[LDA] CSe2 (Cmce): cell volume V = 290.8 Å³, number of atoms in the cell = 12
[HSE06+D3] Pt2SBr2 (I-4m2): cell volume V (10 atoms) = 211.3 Å³
[r²SCAN] Nb2Mo2CN2 (Imm2): cell volume V (14 atoms) = 162.1 Å³
[r²SCAN] MgSi (P-1): cell volume V (Z = 6) = 225.2 Å³
[GGA-PBE] Pb5S2Se3 (C2/m): cell volume V = 576.9 Å³, number of atoms in the cell = 20
[r²SCAN] GaAl3O6 (R-3): cell volume V (hexagonal axes) = 526.8 Å³, number of formula units Z = 6
[r²SCAN] Ca3Hf2TiAs6 (C2/m): cell volume V = 534.2 Å³, number of atoms in the cell = 24
[rev-vdW-DF2] AsSb (P63/mmc): cell volume V (Z = 2) = 100.7 Å³
[r²SCAN] Cu2MnTe3 (Fdd2): cell volume V (96 atoms) = 2566 Å³, volume per atom = 26.73 Å³
[PET-OMat-S (machine-learned potential)] B2PSb (Pmc21): cell volume V = 118.3 Å³, number of formula units Z = 2
[EAM (force field)] Mo2Au (Fmmm) (remark: doubtful: it relaxed to a cell whose proportions differ from the given one's by over 8%): cell volume V (12 atoms) = 196.2 Å³
[GGA-PBEsol] HfZr2Ta2N5 (R-3m): cell volume V (hexagonal axes, Z = 3) = 334.1 Å³, volume per atom = 11.14 Å³